Simulation summary

Formula  Space group  System  Method  Remark  Result
MnPd3Ga2  P4/mmm  -  r²SCAN  -  field gradient Vzz (Mn) -0.78 ×10²¹ V/m²; field gradient's asymmetry (Mn) 0.00; quadrupole coupling size (Mn) 6.25 MHz; highest NQR line (Mn) 1.88 MHz; field gradient Vzz (Ga) -1.16 ×10²¹ V/m²; field gradient's asymmetry (Ga) 0.00
a-In0.62Zn0.25Si0.13Ox  -  -  r²SCAN+rVV10  a learned potential made the glass  harmonic heat capacity (500 K) 0.476 J/(g K); harmonic heat capacity (600 K) 0.492 J/(g K)
YScZn4  C2/m  -  r²SCAN  -  formation energy -0.24 eV per atom
IrPtSn4  P4/mmm  ε_biax = -1.6% in the (001) plane  GGA-PBEsol  -  lowest optical phonon at the zone centre (negative if imaginary) 88.52 cm⁻¹
CoSeBr  Pmmn  2D form, layer count 2  rVV10  -  cleavage energy 0.38 J/m²
KTc2O2F9  P2/c  -  HSE  -  sizes of the largest moments within atomic spheres (Tc) 0.46 μB; sizes of the largest moments within atomic spheres (O) 0.10 μB
thallium indium disulfide-III  -  -  r²SCAN  -  elastic constant (C11) 90.8 GPa; elastic constant (C12) 39.7 GPa; elastic constant (C13) 33.0 GPa; elastic constant (C33) 88.5 GPa; elastic constant (C44) 23.0 GPa
Zr8Ge2C3N3  P-3m1  C(N)^{0} (site 2 of 2), 48 atoms per supercell  r²SCAN-L  -  density of states within about 0.4 eV of the Fermi level 0.298 states/eV per atom